DFT results

compound  space group  case  theory  remark  result
AlGaCaSe2S2  P21  under biaxial strain of +1.6% in the (010) plane  SevenNet-0 (machine-learned potential)  -  energy difference ΔE with respect to the unstrained lattice 3.669 meV atom⁻¹; mean in-plane normal stress in the tension-positive convention 1.421 GPa
TiNiO3  R32  under biaxial strain of -1.5% in the (0001) plane  SevenNet-l3i5 (machine-learned potential)  not the ground state  energy difference ΔE with respect to the unstrained lattice 4.292 meV atom⁻¹; mean in-plane normal stress in the tension-positive convention -4.472 GPa
KBr2  C2/m  +4.5% biaxial strain in the (100) plane  DFT-PBEsol  -  energy difference ΔE with respect to the unstrained lattice 5.734 meV atom⁻¹; mean in-plane normal stress in the tension-positive convention 0.494 GPa
In3AsS3  Cm  -2.25% biaxial strain parallel to (010), zero out-of-plane strain  MACE-MPA-0 (machine-learned potential)  -  energy difference ΔE with respect to the unstrained lattice 6.418 meV atom⁻¹; mean in-plane normal stress in the tension-positive convention -1.653 GPa
B4P3Sb  P3m1  +1% strain along [1-100], no Poisson relaxation  GFN1-xTB (tight binding)  -  energy difference ΔE with respect to the unstrained lattice 1.324 meV atom⁻¹; σ (uniaxial, tension positive) 3.202 GPa
Ga5InSb6  R3  +2% biaxial strain parallel to (0001), zero out-of-plane strain  PET-OMAD-S (machine-learned potential)  -  energy difference ΔE with respect to the unstrained lattice 8.149 meV atom⁻¹; mean in-plane normal stress in the tension-positive convention 2.105 GPa
orthorhombic BaSi2  Pnma  under biaxial strain of +0.8% in the (010) plane  SG4  -  energy difference ΔE with respect to the unstrained lattice 0.640 meV atom⁻¹; mean in-plane normal stress in the tension-positive convention 0.492 GPa
C40 WSi2  -  ε_[1-100] = -1.6%, uniaxial  PET-MAD-S 1.6 (machine-learned potential)  -  energy difference ΔE with respect to the unstrained lattice 4.265 meV atom⁻¹; σ (uniaxial, tension positive) -6.638 GPa
wurtzite InSb  -  ε_[0001] = +1.5%, uniaxial  DFT (LDA)  -  energy difference ΔE with respect to the unstrained lattice 1.583 meV atom⁻¹; σ (uniaxial, tension positive) 1.231 GPa
Pb5GeO8  P-1  under biaxial strain of -2% in the (001) plane  rev-vdW-DF2  -  energy difference ΔE with respect to the unstrained lattice 5.910 meV atom⁻¹; mean in-plane normal stress in the tension-positive convention -2.799 GPa
Sn3GaIn2Ag2  C222  under biaxial strain of +2% in the (100) plane  PET-OMat-S (machine-learned potential)  -  energy difference ΔE with respect to the unstrained lattice 2.270 meV atom⁻¹; mean in-plane normal stress in the tension-positive convention 0.669 GPa
Fe2Si  P-3m1  +1% biaxial strain parallel to (0001), zero out-of-plane strain  SevenNet-l3i5 (machine-learned potential)  -  energy difference ΔE with respect to the unstrained lattice 3.942 meV atom⁻¹; mean in-plane normal stress in the tension-positive convention 5.729 GPa
ordered Sn0.25Si0.75  Pmmn  -2.25% biaxial strain parallel to (010), zero out-of-plane strain  GFN1-xTB (tight binding)  -  energy difference ΔE with respect to the unstrained lattice 14.86 meV atom⁻¹; mean in-plane normal stress in the tension-positive convention -4.549 GPa
SiO2  C2  +0.75% uniaxial strain along [100]  DFT (LDA)  -  energy difference ΔE with respect to the unstrained lattice 0.141 meV atom⁻¹; σ (uniaxial, tension positive) 0.360 GPa
Al8N2P4SbAs  Fmm2  ε_[001] = +1.5%, uniaxial  PET-OMat-S (machine-learned potential)  -  energy difference ΔE with respect to the unstrained lattice 0.973 meV atom⁻¹; σ (uniaxial, tension positive) 1.069 GPa
ZnBe3SeTe3  Pm  under biaxial strain of +2% in the (100) plane  DFT-PBEsol  -  energy difference ΔE with respect to the unstrained lattice 7.262 meV atom⁻¹; mean in-plane normal stress in the tension-positive convention 2.544 GPa
B20 NiSi  -  under biaxial strain of -3% in the (001) plane  MACE-MPA-0 (machine-learned potential)  -  energy difference ΔE with respect to the unstrained lattice 16.81 meV atom⁻¹; mean in-plane normal stress in the tension-positive convention -7.951 GPa
In8As7Sb  P-4m2  +3.6% biaxial strain in the (001) plane  DFT-PBEsol  doubtful  energy difference ΔE with respect to the unstrained lattice 14.39 meV atom⁻¹
BaMgAgGa  R3m  +3.6% uniaxial strain along [0001]  DFT-r2SCAN  doubtful  energy difference ΔE with respect to the unstrained lattice 5.930 meV atom⁻¹
Ga3InSb3As  R3m  ε_[11-20] = -1%, uniaxial  vdW-DF2  -  energy difference ΔE with respect to the unstrained lattice 0.604 meV atom⁻¹; σ (uniaxial, tension positive) -0.571 GPa
ordered Sc0.5Al0.5N  C2/m  ε_[100] = +2%, uniaxial  DFT-PBEsol  -  energy difference ΔE with respect to the unstrained lattice 5.416 meV atom⁻¹; σ (uniaxial, tension positive) 9.009 GPa
PbO2  Pnma  under biaxial strain of +0.75% in the (010) plane  MACE-MPA-0 (machine-learned potential)  -  energy difference ΔE with respect to the unstrained lattice 0.786 meV atom⁻¹; mean in-plane normal stress in the tension-positive convention 1.185 GPa
2H-SnS2  P-3m1  strained +2.25% in shear between [1-100] and [0001]  PET-MAD-S 1.6+D3(BJ) (machine-learned potential)  -  energy difference ΔE with respect to the unstrained lattice 0.421 meV atom⁻¹; tangential stress 0.234 GPa
2H-YCuO2  P63/mmc  +1.6% biaxial strain in the (10-10) plane  DFT-r2SCAN  -  energy difference ΔE with respect to the unstrained lattice 5.984 meV atom⁻¹; mean in-plane normal stress in the tension-positive convention 4.024 GPa
Co3Ni  P63/mmc  -2.4% uniaxial strain along [1-100]  MACE-MPA-0 (machine-learned potential)  -  energy difference ΔE with respect to the unstrained lattice 5.929 meV atom⁻¹; σ (uniaxial, tension positive) -7.314 GPa
cubic ZrCaF6  Fm-3m  +2.4% biaxial strain parallel to (001), zero out-of-plane strain  rMS-RPBEl  -  energy difference ΔE with respect to the unstrained lattice 7.960 meV atom⁻¹; mean in-plane normal stress in the tension-positive convention 2.781 GPa
Ge7Si3  R3m  +2.4% biaxial strain in the (11-20) plane, other dimensions held  DFT-PBEsol  -  energy difference ΔE with respect to the unstrained lattice 14.16 meV atom⁻¹; mean in-plane normal stress in the tension-positive convention 4.095 GPa
Al2Ga3N4P  Cm  under biaxial strain of +2% in the (010) plane  PET-OMat-S (machine-learned potential)  -  energy difference ΔE with respect to the unstrained lattice 9.478 meV atom⁻¹; mean in-plane normal stress in the tension-positive convention 5.782 GPa
NbTaO2Br4I2  Cm  ε_[001] = +0.8%, uniaxial  SevenNet-0+D3(BJ) (machine-learned potential)  -  energy difference ΔE with respect to the unstrained lattice 0.029 meV atom⁻¹; σ (uniaxial, tension positive) 0.049 GPa
Co8Ti  I4/mmm  ε_[001] = -2.4%, uniaxial  MEAM (force field)  -  energy difference ΔE with respect to the unstrained lattice 2.827 meV atom⁻¹; σ (uniaxial, tension positive) -3.295 GPa
CaF2-type FeSi2  -  under biaxial strain of +3.6% in the (001) plane  PET-OMat-S (machine-learned potential)  -  energy difference ΔE with respect to the unstrained lattice 19.22 meV atom⁻¹; mean in-plane normal stress in the tension-positive convention 6.740 GPa
Al5PSb4  I-4  +2.4% biaxial strain in the (001) plane, other dimensions held  DFT-r2SCAN  -  energy difference ΔE with respect to the unstrained lattice 13.06 meV atom⁻¹; mean in-plane normal stress in the tension-positive convention 3.019 GPa